Simulation summary

Compound; Space group; Case; Theory; Result
Hf2SiN; P63/mmc, no. 194; -; Eliashberg theory (on r2SCAN's linear response, with PBEsol's spin-orbit correction); "γ (r2SCAN, with SOC correction if any) 5.09 mJ/(mol K²); anisotropic Eliashberg T_c (r2SCAN, with any spin-orbit correction) 3.3 K; electron-phonon coupling strength 0.60; isotropic Eliashberg T_c 3.0 K; relative width of the superconducting gap distribution on the Fermi surface in r2SCAN, with any spin-orbit coupling correction 57 %; clean-limit λ_L (r2SCAN, SOC-corrected where applicable) 43 nm"
ScB2C2; P4/mbm, no. 127; spin-orbit: if heavy; r2SCAN with the coupling to phonons; γ (r2SCAN, with SOC correction if any) 3.00 mJ/(mol K²)
Tc5Si3; P4/mmm, no. 123; spin-orbit: if heavy; r2SCAN with the coupling to phonons; γ (r2SCAN, with SOC correction if any) 11.94 mJ/(mol K²)
Ti4ON; Fdd2, no. 43; spin-orbit: if heavy; r2SCAN with the coupling to phonons; γ (r2SCAN, with SOC correction if any) 9.17 mJ/(mol K²)
CoBeB3; Pmn21, no. 31; spin-orbit: if heavy; r2SCAN with the coupling to phonons; γ (r2SCAN, with SOC correction if any) 10.35 mJ/(mol K²)
Sc3MgZr4VTc15; P3m1, no. 156; spin-orbit: if heavy; r2SCAN with the coupling to phonons; γ (r2SCAN, with SOC correction if any) 90.27 mJ/(mol K²)
LaMg4Cu; P-62m; -; r2SCAN with the coupling to phonons; γ (r2SCAN, with SOC correction if any) 11.73 mJ/(mol K²)
MgAl; Pmma; spin-orbit: if heavy; r2SCAN with the coupling to phonons; γ (r2SCAN, with SOC correction if any) 2.40 mJ/(mol K²)